Calculated properties

BaCl2·H2O (Pnma, #62), Cl_i center, at the allowed chemical potentials that minimize its formation energy
functional: r2SCAN with HSE06 band edges
formation energy at the VBM for charge state +1: 0.64 eV
formation energy at the VBM for charge state 0: 2.75 eV
formation energy at the VBM for charge state -1: 4.42 eV

La2CuGaSe5 (Cmc21, #36), Mg_La center, 4a position (0, 0.12, 0), optimal growth conditions for forming this defect
functional: r2SCAN+rVV10 with HSE06 band edges
formation energy at the VBM for charge state 0: 2.01 eV
formation energy at the VBM for charge state -1: 2.04 eV

alpha-monocalcium silicate (C2/c, #15), N_O center, at (0.11, 0.33, 0.12), Wyckoff 8f, defect E_form minimized over allowed chemical potentials
functional: r2SCAN with HSE06 band edges
remark: further charges may be stable
formation energy at the VBM for charge state 0: 2.44 eV
formation energy at the VBM for charge state -1: 4.69 eV

corundum-type Mg4Nb2O9, V_O center, Wyckoff 6f, x = 0.29, y = 0, z = 0.25, most favourable chemical potentials for this defect
functional: r2SCAN with HSE06 band edges
remark: further charges may be stable
formation energy at the VBM for charge state +2: -4.77 eV
formation energy at the VBM for charge state +1: -1.64 eV
formation energy at the VBM for charge state 0: 1.99 eV

As2O5 (P41212), N on O's site, site 8b at 0.02 0.76 0.67, in equilibrium with the phases into which the crystal would decompose
functional: r2SCAN with HSE06 band edges
formation energy at the VBM for charge state 0: 4.24 eV
formation energy at the VBM for charge state -1: 6.58 eV

tetragonal barium titanium oxide, N_O center, 2c position, (x, y, z) = (0.5, 0, 0.52), growth chemical potentials minimizing the defect's E_form
functional: r2SCAN with HSE06 band edges
remark: By its imaginary polar vibration the perfect crystal would distort at 0 K, and these numbers are for the undistorted form
formation energy at the VBM for charge state +3: -1.77 eV
formation energy at the VBM for charge state +2: -0.61 eV
formation energy at the VBM for charge state 0: 2.05 eV
formation energy at the VBM for charge state -1: 3.52 eV

Lu5GaS9 (P-1, #2), Lu_i center, at the allowed chemical potentials that minimize its formation energy
functional: r2SCAN with HSE06 band edges
remark: further charges may be stable
formation energy at the VBM for charge state +3: -3.55 eV
formation energy at the VBM for charge state +2: -1.36 eV

Ga7Se10 (R32, #155), H_i center, at the allowed chemical potentials that minimize its formation energy
functional: r2SCAN+rVV10 with HSE06 band edges
formation energy at the VBM for charge state +1: 0.09 eV
formation energy at the VBM for charge state 0: 2.15 eV
formation energy at the VBM for charge state -1: 3.83 eV

Na3SbO3 (I-43m), Sn on Sb's site, in the growth that favours it most
functional: r2SCAN with HSE06 band edges
remark: further charges may be stable
formation energy at the VBM for charge state 0: 0.87 eV
formation energy at the VBM for charge state -1: 2.99 eV

TiSi2O6 (C2/c, #15), V_Ti center, at the allowed chemical potentials that minimize its formation energy
functional: r2SCAN with HSE06 band edges
remark: further charges may be stable
formation energy at the VBM for charge state -4: 19.67 eV

elemental silicon, B_Si center, at the allowed chemical potentials that minimize its formation energy
functional: r2SCAN with HSE06 band edges
formation energy at the VBM for charge state 0: 1.32 eV
formation energy at the VBM for charge state -1: 1.38 eV

Bi3O2S3 (I4/mmm), O vacancy, in the growth that favours it most
functional: r2SCAN+rVV10 with HSE06 band edges
formation energy at the VBM for charge state +2: -0.11 eV
formation energy at the VBM for charge state +1: 0.72 eV
formation energy at the VBM for charge state 0: 1.56 eV

wurtz-kesterite Ag2CdSnS4, Al_Sn center, at the allowed chemical potentials that minimize its formation energy
functional: r2SCAN+rVV10 with HSE06 band edges
remark: further charges may be stable
formation energy at the VBM for charge state +1: 1.50 eV
formation energy at the VBM for charge state -1: 1.21 eV

BaCuSeF (P4/nmm, #129), V_Ba center, at the allowed chemical potentials that minimize its formation energy
functional: r2SCAN with HSE06 band edges
remark: further charges may be stable
formation energy at the VBM for charge state -2: 2.27 eV

BaIn2O4 (P21/c, #14), V_In center, site 4e, (x, y, z) = (0.44, 0.25, 0.45), μ limit with the lowest defect E_form
functional: r2SCAN with HSE06 band edges
formation energy at the VBM for charge state +3: 1.69 eV
formation energy at the VBM for charge state +2: 2.05 eV
formation energy at the VBM for charge state +1: 2.68 eV
formation energy at the VBM for charge state 0: 3.55 eV
formation energy at the VBM for charge state -3: 7.57 eV

orthorhombic LaScO3 (Pnma), Pr on La's site, in the growth that favours it most
functional: r2SCAN with HSE06 band edges
formation energy at the VBM for charge state 0: -0.02 eV